DFT results

When Ca8Zn2P (C2/m, no. 12) is calculated with DFT-r2SCAN, the average volume per atom is 34.5 Å³/atom.